C15H16N2O6 in P21 by r2SCAN+rVV10 => electron effective mass m* 19.00 mₑ
LaIn2AlS6 in C2/c by r2SCAN+rVV10 => electron effective mass m* 0.78 mₑ
Rb$_{2}$HfH$_{6}$ in Ama2 by DFT-r2SCAN => electron effective mass m* 1.20 mₑ
Cd$_{6}$SnS$_{3}$Se$_{4}$ in Cm, with the lattice vectors of Pb$_{6}$SnS$_{3}$Se$_{4}$ by DFT-PBEsol (remark: doubtful) => electron effective mass m* 0.36 mₑ
GeTe2 in P41212 by DFT-HSE06 => electron effective mass m* 0.54 mₑ
Ca$_{2}$InGaSe$_{5}$ in Cmc2$_{1}$ by r2SCAN+rVV10 => electron effective mass m* 0.38 mₑ
Cd$_{3}$Zn$_{2}$S$_{4}$Te in R3m by DFT-r2SCAN => electron effective mass m* 0.15 mₑ
C$_{3}$H$_{14}$Cl$_{5}$N in Cc by r2SCAN+rVV10 => electron effective mass m* 0.64 mₑ
In$_{3}$Ga$_{5}$Se$_{5}$S$_{3}$ in P3m1, at 1 GPa by r2SCAN+D3(BJ) => electron effective mass m* 0.16 mₑ
BaMg$_{5}$Bi$_{4}$ in P$\bar{3}$m1 by r2SCAN+rVV10 => electron effective mass m* 0.31 mₑ
Cd$_{2}$Zn$_{2}$S$_{3}$Se in R3m by DFT (LDA) => electron effective mass m* 0.12 mₑ
HgGaCl$_{4}$ in P$\bar{1}$ by r2SCAN+rVV10 => electron effective mass m* 2.70 mₑ
Pr$_{4}$N$_{2}$Te$_{3}$ in Pnma by r2SCAN+rVV10 => electron effective mass m* 0.89 mₑ
SnO$_{2}$ in Pnma by DFT-r2SCAN => electron effective mass m* 0.28 mₑ [measured: SnO2 (P42/mnm): electron mass 0.3 m_e (density-of-states)]
Na$_{2}$HPO$_{4}$·H$_{2}$O in P$\bar{1}$ by DFT-r2SCAN => electron effective mass m* 0.51 mₑ
Ca$_{4}$CdCuO$_{6}$ in C2/m by AM05+U => electron effective mass m* 1.88 mₑ